First-principles data

Compound, Symmetry, Functional, Total magnetic moment per atom [μB per atom]
Ba2S3, I41md, r2SCAN, 0.00